Calculated properties

HSE gives LiCuTe in F-43m a calculated energy gap of 1.98 eV.
r²SCAN predicts that MgTiNb in Cmme has a Drude plasma energy ħΩ_p of 3.12 eV, a root-mean-square Fermi velocity of 2.86 ×10⁵ m/s, a ρ_0 × λ of 15.7 ×10⁻¹⁶ Ω m², a minimum plasma energy ħω_p of 1.96 eV, a maximum plasma frequency of 3.60 eV and a ρλ product along the best axis of 12.1 ×10⁻¹⁶ Ω m².